| Compound | Space group | Method | Result |
|---|---|---|---|
| YBi$_{3}$Se$_{6}$ | P2$_{1}$/m | r2SCAN+rVV10 | elastic stiffness C44 9.8 GPa; elastic stiffness C55 10.2 GPa; elastic stiffness C66 21.5 GPa; elastic stiffness C15 2.1 GPa; elastic stiffness C25 3.8 GPa; elastic stiffness C35 -0.6 GPa |
| Mn$_{2}$TaTe$_{6}$ | C2/m | r2SCAN+rVV10 | elastic stiffness C11 42.4 GPa; elastic stiffness C12 27.5 GPa; elastic stiffness C13 20.8 GPa; elastic stiffness C22 73.9 GPa; elastic stiffness C23 15.0 GPa; elastic stiffness C33 70.9 GPa |